DFT results

When TiPtS₂Se₂ (space group P3̄m1) is calculated with rVV10, the conventional cell volume (6 atoms) is 127.1 Å³.
When Mg₂YSi₂ (space group P4/mmm) is calculated with r2SCAN-L, the conventional cell volume is 99.03 Å³ and the number of formula units Z is 1.
When Ga₃N₂Sb (space group Cm) is calculated with HSE06, the conventional cell volume is 390.2 Å³ and the number of formula units Z is 4.
When CaMnO₂ (space group R3̄m) is calculated with r2SCAN, the conventional cell volume (hexagonal axes, 12 atoms) is 145.9 Å³ and the volume per atom is 12.16 Å³.
When BaSrZnP₂ (space group Cmc2₁) is calculated with r2SCAN, the conventional cell volume (20 atoms) is 539.2 Å³.
When Pb₃SeTe₂ (space group P3̄m1) is calculated with PBEsol, the conventional cell volume (Z = 1) is 190.1 Å³ and the volume per atom is 31.68 Å³.
When SiS2-type BeCl₂ is calculated with r2SCAN+rVV10, the conventional cell volume is 257.5 Å³ and the number of formula units Z is 4.
When CuMn₂O₃ (space group C2/m) is calculated with r2SCAN+U, the conventional cell volume (Z = 2) is 139.4 Å³.
When Ta₅MoCN₅ (space group P3m1) is calculated with SevenNet-0 (machine-learned potential), the conventional cell volume is 131.3 Å³ and the number of atoms in the cell is 12.
We ran GFN1-xTB (tight binding) on B4N3P (space group Amm2) and found that its conventional cell volume is 119.2 Å³, its number of atoms in the cell is 16 and its volume per atom is 7.449 Å³.
When Ag₃Cu (space group P4/mmm) is calculated with PET-OMAD-S (machine-learned potential), the conventional cell volume (Z = 1) is 61.29 Å³.
When Ni₃Sn₄ (space group C2/m) is calculated with PBEsol, the conventional cell volume (14 atoms) is 244.6 Å³.
We ran HSE06 on HfWTiN₃ (space group P3̄m1) and found that its conventional cell volume (12 atoms) is 123.0 Å³ and its volume per atom is 10.25 Å³.
When TiFe2Be (space group Fm-3m) is calculated with r2SCAN, the conventional cell volume (16 atoms) is 177.9 Å³.
When ordered SnS₁.₂₅Se₀.₇₅ (space group P3m1) is calculated with PBE+D3(BJ), the conventional cell volume (12 atoms) is 284.7 Å³.
We ran optB86b-vdW on Y(OH)₂Br (space group P2₁/m) and found that its conventional cell volume is 151.3 Å³ and its number of formula units Z is 2.
We ran PBEsol on In₂GaAs₂Sb (space group P3m1) and found that its conventional cell volume is 170.4 Å³, its number of formula units Z is 1 and its volume per atom is 28.40 Å³.
When Hf6C5 (space group C2/m) is calculated with r2SCAN, the conventional cell volume is 300.3 Å³, the number of atoms in the cell is 22 and the volume per atom is 13.65 Å³.
When Na₄HgP₂ (space group R3̄m) is calculated with PBE, the conventional cell volume (hexagonal axes, Z = 3) is 562.6 Å³.
We ran r2SCAN+rVV10 on Sn2SiO6 (space group P21212) and found that its conventional cell volume (Z = 4) is 375.5 Å³.
We ran r2SCAN on Sr₂N (space group R3̄m) and found that its conventional cell volume (hexagonal axes) is 269.1 Å³ and its number of atoms in the cell is 9.
When Sc2GeSi (space group P21/m) is calculated with r2SCAN, the conventional cell volume is 148.4 Å³, the number of atoms in the cell is 8 and the volume per atom is 18.55 Å³.
We ran PBEsol on GeSe (space group P63/mmc) and found that its conventional cell volume is 87.52 Å³, its number of formula units Z is 2 and its volume per atom is 21.88 Å³.
We ran BLYP on 3R-InSe (remark: it relaxed far from the starting structure) and found that its conventional cell volume (hexagonal axes, Z = 6) is 645.5 Å³ and its volume per atom is 53.79 Å³.
When Sc₃Cu₂Zn (space group P4/mmm) is calculated with AM05, the conventional cell volume (6 atoms) is 102.8 Å³ and the volume per atom is 17.14 Å³.
We ran HSE06 on Pb₄CdSTe₄ (space group R3̄m) and found that its conventional cell volume (hexagonal axes) is 944.4 Å³ and its number of atoms in the cell is 30.
When scheelite-type NaIO₄ is calculated with revPBE+D3, the conventional cell volume is 347.3 Å³ and the number of formula units Z is 4.
When PtPd₂Zn (space group Pmmm) is calculated with r2SCAN+SOC, the conventional cell volume (Z = 1) is 58.37 Å³.
We ran HSE06 on Li₂BaCaP₂ (space group P3̄m1) and found that its conventional cell volume (6 atoms) is 131.6 Å³.
When Sr₅O₃ (space group P4/nmm) is calculated with r2SCAN, the conventional cell volume is 450.9 Å³ and the number of formula units Z is 2.
When Ti2NbMo2 (space group R-3m) is calculated with r2SCAN, the conventional cell volume (hexagonal axes) is 247.3 Å³ and the number of formula units Z is 3.
We ran PBE on TiGeO₄ (space group Pmmm) and found that its conventional cell volume is 123.1 Å³ and its number of formula units Z is 2.